{"compound": "Lu₃Ni₂B₂N₃", "space_group": "#139", "method": "r2SCAN", "total magnetic moment [μB per formula unit]": 0.00}
{"compound": "CaCrBr₆", "space_group": "#148", "method": "r2SCAN+SOC", "remark": "another spin order may be lower", "net magnetic moment [μB per formula unit]": 2.10}